Computed values

Compound  Space group  System  Theory  Remark  Substitution energy [eV]
AlFeMnMo  P4mm  manganese-site vanadium, 1 in every 8 substituted  GGA-PBEsol  -  0.55
P2ScZr  R-3m  zirconium-site titanium, 1 in every 7 substituted  r²SCAN  -  0.84
AlInZnZr  Pmmm  indium-site silver, 1 in every 8 substituted  GGA-PBEsol  -  -0.10
Cd4S4SeZn  Imm2  cadmium-site silver (site 4 of 4), 1 in every 12 substituted  r2SCAN+D3(BJ)-ATM  -  2.31
S4Se3SiY8  R-3m  selenium-site tellurium, 1 in every 6 substituted  DFT-LDA  doubtful: it includes the strain energy of another functional's geometry  1.27
Al4Co2CuNi  Pmm2  cobalt-site rhodium (site 1 of 2), 1 in every 8 substituted  r²SCAN  -  -1.20
C15 Cr2Nb  Fd-3m  chromium-site silicon, 1 in every 16 substituted  PET-OMat-S (machine-learned potential)  -  -1.71
Si5Sn  Cmc21  silicon-site gallium (site 2 of 5), 1 in every 30 substituted  r2SCAN+SOC  -  0.08